Calculated properties

Formula  Symmetry  System  Method  Result
TaSnGaO6  P21/c  -  r2SCAN+rVV10  net moment 0.0 μB per atom
R-3m NaInSe2(01-12) on R3m Sb2TeSe2(0001)  -  -  r2SCAN+rVV10 with HSE06 band edges  valence offset (film less substrate) -1.19 eV
Sc10As3Se3  P-62m  neutral As-on-Sc antisite (As_Sc) (5-fold site), cell size N_atoms = 32  LDA  density of states within about 0.4 eV of the Fermi level 0.771 states/eV per atom
ordered In2Al0.5Ga0.5N2Sb  P1  -  MACE-MPA-0 (machine-learned potential)  lowest optical phonon at the zone centre (negative if imaginary) 27.63 cm⁻¹